Compound, Space group, Method, Result
Ti5WZn4, P4/mmm, r²SCAN, elastic constant C11 171 GPa; elastic constant C12 114 GPa; elastic constant C13 103 GPa; elastic constant C33 165 GPa; elastic constant C44 90.0 GPa; elastic constant C66 100 GPa
Al2HfO5, Cmcm, r²SCAN, elastic constant C11 304 GPa; elastic constant C12 137 GPa; elastic constant C13 140 GPa; elastic constant C22 334 GPa; elastic constant C23 98.7 GPa; elastic constant C33 235 GPa
In4SnS7, Pc, r2SCAN+rVV10, elastic constant C46 -0.2 GPa
Sb, Pmma, r2SCAN+rVV10, elastic constant C44 8.7 GPa; elastic constant C55 45.4 GPa; elastic constant C66 10.7 GPa